Computed values

LaMgRuIn₃ [Pmma, #51] by r2SCAN -> plasma frequency 3.81 eV, rms Fermi velocity 5.16 ×10⁵ m/s, resistivity times mean free path 18.5 ×10⁻¹⁶ Ω m², lowest plasma frequency 3.24 eV, highest plasma frequency 4.32 eV, resistivity times mean free path along best axis 14.7 ×10⁻¹⁶ Ω m²
Y₃Ni₂PdAl₃ [P6̄2m, #189] by r2SCAN -> plasma frequency 4.11 eV, rms Fermi velocity 4.04 ×10⁵ m/s, resistivity times mean free path 12.8 ×10⁻¹⁶ Ω m², lowest plasma frequency 3.36 eV, highest plasma frequency 5.30 eV, resistivity times mean free path along best axis 8.13 ×10⁻¹⁶ Ω m²
Zr5Sb3N [P63/mcm] by r2SCAN -> plasma frequency 2.47 eV, rms Fermi velocity 2.69 ×10⁵ m/s, resistivity times mean free path 23.6 ×10⁻¹⁶ Ω m², lowest plasma frequency 2.02 eV, highest plasma frequency 3.19 eV, resistivity times mean free path along best axis 14.5 ×10⁻¹⁶ Ω m²
LaY5In6 [Immm] by r2SCAN -> plasma frequency 3.30 eV, rms Fermi velocity 4.94 ×10⁵ m/s, resistivity times mean free path 25.6 ×10⁻¹⁶ Ω m², lowest plasma frequency 3.08 eV, highest plasma frequency 3.53 eV, resistivity times mean free path along best axis 22.7 ×10⁻¹⁶ Ω m²
Sc₃ZrGa₁₂ [P4/mmm, #123] by r2SCAN -> plasma frequency 6.10 eV, rms Fermi velocity 8.28 ×10⁵ m/s, resistivity times mean free path 12.0 ×10⁻¹⁶ Ω m², lowest plasma frequency 6.04 eV, highest plasma frequency 6.13 eV, resistivity times mean free path along best axis 11.8 ×10⁻¹⁶ Ω m²
Ba₁₄Cu₂In₄N₇ [P2/m, #10] by r²SCAN+rVV10 -> plasma frequency 0.38 eV, rms Fermi velocity 1.03 ×10⁵ m/s, resistivity times mean free path 386 ×10⁻¹⁶ Ω m², lowest plasma frequency 0.21 eV, highest plasma frequency 0.54 eV, resistivity times mean free path along best axis 205 ×10⁻¹⁶ Ω m²
ordered Sr₀.₂₅Ca₀.₇₅Ge₀.₂₅Si₀.₇₅ [Pmm2, #25] by r2SCAN -> plasma frequency 2.48 eV, rms Fermi velocity 4.13 ×10⁵ m/s, resistivity times mean free path 35.7 ×10⁻¹⁶ Ω m², lowest plasma frequency 1.69 eV, highest plasma frequency 3.05 eV, resistivity times mean free path along best axis 24.3 ×10⁻¹⁶ Ω m²
K6Hg2O [Fm-3m] by r2SCAN -> plasma frequency 2.28 eV, rms Fermi velocity 3.57 ×10⁵ m/s, resistivity times mean free path 34.4 ×10⁻¹⁶ Ω m²
TiPdPt6 [P4/mmm] by r2SCAN -> plasma frequency 5.32 eV, rms Fermi velocity 4.26 ×10⁵ m/s, resistivity times mean free path 8.21 ×10⁻¹⁶ Ω m², lowest plasma frequency 5.01 eV, highest plasma frequency 5.47 eV, resistivity times mean free path along best axis 8.07 ×10⁻¹⁶ Ω m²
MgPdAu₆ [P6̄m2, #187] by r2SCAN -> plasma frequency 6.53 eV, rms Fermi velocity 9.17 ×10⁵ m/s, resistivity times mean free path 11.4 ×10⁻¹⁶ Ω m², lowest plasma frequency 6.28 eV, highest plasma frequency 7.00 eV, resistivity times mean free path along best axis 10.4 ×10⁻¹⁶ Ω m²
Y₂RhGa₃ [Cm, #8] by r2SCAN -> plasma frequency 3.77 eV, rms Fermi velocity 4.26 ×10⁵ m/s, resistivity times mean free path 16.0 ×10⁻¹⁶ Ω m², lowest plasma frequency 3.21 eV, highest plasma frequency 4.55 eV, resistivity times mean free path along best axis 12.1 ×10⁻¹⁶ Ω m²
Co₂Te₃ [R3̄c, #167] by r2SCAN -> plasma frequency 2.68 eV, rms Fermi velocity 4.56 ×10⁵ m/s, resistivity times mean free path 35.8 ×10⁻¹⁶ Ω m², lowest plasma frequency 2.36 eV, highest plasma frequency 3.21 eV, resistivity times mean free path along best axis 28.1 ×10⁻¹⁶ Ω m²
ScPd [Cmcm, #63] by r2SCAN -> plasma frequency 4.80 eV, rms Fermi velocity 4.95 ×10⁵ m/s, resistivity times mean free path 11.1 ×10⁻¹⁶ Ω m², lowest plasma frequency 3.42 eV, highest plasma frequency 5.68 eV, resistivity times mean free path along best axis 8.23 ×10⁻¹⁶ Ω m²
ordered Sc₃.₅Ga₁.₅N [Cmmm, #65] by r2SCAN -> plasma frequency 2.07 eV, rms Fermi velocity 2.60 ×10⁵ m/s, resistivity times mean free path 31.0 ×10⁻¹⁶ Ω m², lowest plasma frequency 1.77 eV, highest plasma frequency 2.30 eV, resistivity times mean free path along best axis 25.1 ×10⁻¹⁶ Ω m²
CuCr₂S₄ (copper thiochromite) [Pnma, #62] by r2SCAN -> plasma frequency 1.11 eV, rms Fermi velocity 1.24 ×10⁵ m/s, resistivity times mean free path 53.8 ×10⁻¹⁶ Ω m², lowest plasma frequency 0.89 eV, highest plasma frequency 1.28 eV, resistivity times mean free path along best axis 41.7 ×10⁻¹⁶ Ω m²
Y₃RhPt₂GaSn₂ [Amm2, #38] by r2SCAN -> plasma frequency 3.81 eV, rms Fermi velocity 5.06 ×10⁵ m/s, resistivity times mean free path 18.2 ×10⁻¹⁶ Ω m², lowest plasma frequency 2.96 eV, highest plasma frequency 5.09 eV, resistivity times mean free path along best axis 10.5 ×10⁻¹⁶ Ω m²
La₂Pd₃InSi₄ [P4̄m2, #115] by r2SCAN -> plasma frequency 4.29 eV, rms Fermi velocity 6.22 ×10⁵ m/s, resistivity times mean free path 17.9 ×10⁻¹⁶ Ω m², lowest plasma frequency 2.30 eV, highest plasma frequency 5.00 eV, resistivity times mean free path along best axis 13.5 ×10⁻¹⁶ Ω m²
Ti₄Rh₃Ir [P4/mmm, #123] by r2SCAN -> plasma frequency 5.17 eV, rms Fermi velocity 3.63 ×10⁵ m/s, resistivity times mean free path 7.55 ×10⁻¹⁶ Ω m², lowest plasma frequency 4.61 eV, highest plasma frequency 6.15 eV, resistivity times mean free path along best axis 5.80 ×10⁻¹⁶ Ω m²
Y₂Bi [I4/mmm, #139] by r²SCAN+rVV10 -> plasma frequency 2.84 eV, rms Fermi velocity 3.38 ×10⁵ m/s, resistivity times mean free path 22.5 ×10⁻¹⁶ Ω m², lowest plasma frequency 2.11 eV, highest plasma frequency 3.14 eV, resistivity times mean free path along best axis 19.2 ×10⁻¹⁶ Ω m²
AlTi₄N₃ [P6₃/mmc, #194] by r2SCAN -> plasma frequency 1.70 eV, rms Fermi velocity 2.99 ×10⁵ m/s, resistivity times mean free path 53.9 ×10⁻¹⁶ Ω m², lowest plasma frequency 1.66 eV, highest plasma frequency 1.78 eV, resistivity times mean free path along best axis 51.0 ×10⁻¹⁶ Ω m²
NiSbS (nickel antimonide sulfide) [Pmn2₁, #31] by r2SCAN -> plasma frequency 3.37 eV, rms Fermi velocity 4.25 ×10⁵ m/s, resistivity times mean free path 19.9 ×10⁻¹⁶ Ω m², lowest plasma frequency 2.83 eV, highest plasma frequency 3.68 eV, resistivity times mean free path along best axis 17.4 ×10⁻¹⁶ Ω m²
ordered LaAu₂Sn₁.₅Ge₀.₅ [P4̄m2, #115] by r2SCAN -> plasma frequency 4.07 eV, rms Fermi velocity 6.40 ×10⁵ m/s, resistivity times mean free path 20.8 ×10⁻¹⁶ Ω m², lowest plasma frequency 3.16 eV, highest plasma frequency 4.45 eV, resistivity times mean free path along best axis 17.7 ×10⁻¹⁶ Ω m²
CaGa₂Ge₂ [P3̄m1, #164] by r2SCAN -> plasma frequency 2.69 eV, rms Fermi velocity 6.44 ×10⁵ m/s, resistivity times mean free path 46.9 ×10⁻¹⁶ Ω m², lowest plasma frequency 2.05 eV, highest plasma frequency 2.96 eV, resistivity times mean free path along best axis 40.2 ×10⁻¹⁶ Ω m²
Ca₈As₅S [I4̄, #82] by r²SCAN+rVV10 -> plasma frequency 1.64 eV, rms Fermi velocity 2.33 ×10⁵ m/s, resistivity times mean free path 46.0 ×10⁻¹⁶ Ω m², lowest plasma frequency 1.64 eV, highest plasma frequency 1.65 eV, resistivity times mean free path along best axis 45.2 ×10⁻¹⁶ Ω m²